Simulation summary

DFT (r2SCAN) predicts that Ir4NiLa2Ge3 (P-4m2) has an average atomic basin volume of lanthanum from Bader analysis of 19.9 Å³, an average atomic basin volume of nickel from Bader analysis of 12.7 Å³, an average atomic basin volume of iridium from Bader analysis of 21.8 Å³ and an average atomic basin volume of germanium from Bader analysis of 14.5 Å³.

DFT (r2SCAN) predicts that Al2PtLi (Fm-3m) has a real part of the dielectric function at 633 nm of -5.4 and an imaginary dielectric function ε2(633 nm) of 1.5.